DFT results

| Formula | Symmetry | Functional | Linear specific heat coefficient [mJ/(mol K²)] |
|---|---|---|---|
| rhombohedral Li2Zr3N4 | No. 166 | PBEsol with the coupling to phonons | 9.51 |
| rhombohedral Th2AsTe | No. 166 | PBEsol with the coupling to phonons | 9.41 |
| tetragonal YPt7Ge2 | No. 139 | PBEsol with the coupling to phonons | 7.91 |